First-principles data

## CdZnSeS in #24
PET-OMat-S+D3(BJ) (machine-learned potential) results
cell volume V: 380.6 Å³
number of formula units Z: 4
volume per atom: 23.79 Å³

## Ba3VO3(BO3) in P-3
r2SCAN+U results
unit cell volume: 392.7 Å³
number of formula units Z: 2